{"compound": "orthorhombic PbZrO3(100) grown on orthorhombic LaInO3(001)", "method": "r2SCAN+rVV10", "work of separation [J/m²]": 1.02, "d_min (film–substrate) [Å]": 2.12, "interface dipole barrier [eV]": 0.09}
{"compound": "monoclinic TaAs2(100) grown on γ-Sr2GeSe4(010)", "method": "r2SCAN+rVV10", "remark": "this method failed a lab check: work of separation", "work of separation [J/m²]": 0.680}
{"compound": "tetragonal Si3Ge(110) [diamond structure (100)] grown on cubic Si(100), fit 2", "method": "r2SCAN+rVV10", "work of separation [J/m²]": 3.36, "closest approach of atoms across the junction [Å]": 2.35, "interface dipole potential step [eV]": 0.04}
{"compound": "tetragonal CaO2(001) grown on tetragonal HgCdTe2(001) [zincblende (100)]", "method": "r2SCAN+rVV10", "work of separation [J/m²]": 0.33, "d_min (film–substrate) [Å]": 2.72, "interface dipole barrier [eV]": -0.01}
{"compound": "cubic ZrC(100) grown on rock-salt LiI(100)", "method": "r2SCAN+rVV10", "remark": "this method failed a lab check: work of separation", "work of separation [J/m²]": 0.408}
{"compound": "cubic BaF2(110) grown on tetragonal Ba2CaWO6(112)", "method": "r2SCAN+rVV10", "work of separation [J/m²]": 1.21, "d_min (film–substrate) [Å]": 2.28, "interface dipole barrier [eV]": -0.649}
{"compound": "tetragonal AgAuF4(110) grown on cubic AlP(110)", "method": "r2SCAN+rVV10", "work of separation [J/m²]": 1.04, "d_min (film–substrate) [Å]": 1.71, "interface dipole barrier [eV]": 0.11}
{"compound": "orthorhombic Ru2Si(001) grown on hexagonal Si3N4(10-10)", "method": "r2SCAN+rVV10", "remark": "this method failed a lab check: work of separation", "work of separation [J/m²]": 2.54}
{"compound": "cubic SrTiO3(100) grown on cubic KZnF3(100)", "method": "r2SCAN+rVV10", "work of separation [J/m²]": 2.10, "d_min (film–substrate) [Å]": 1.93, "interface dipole barrier [eV]": -1.50}
{"compound": "Mo2C(101) covered by TiN(001)", "method": "r2SCAN+rVV10", "work of separation [J/m²]": 3.03, "work of adhesion Wad (at most 2γ_metal) [J/m²]": 3.03, "equilibrium wetting angle θeq [°]": 45.7, "equilibrium interface separation deq [Å]": 1.93}
{"compound": "orthorhombic W2C(101) grown on rhombohedral InSe(0001)", "method": "r2SCAN+rVV10", "remark": "this method failed a lab check: work of separation", "work of separation [J/m²]": 1.70}
{"compound": "cubic CdS(110) grown on rhombohedral Sr2NI(10-14)", "method": "r2SCAN+rVV10", "work of separation [J/m²]": 0.69, "d_min (film–substrate) [Å]": 2.29, "interface dipole barrier [eV]": 1.42}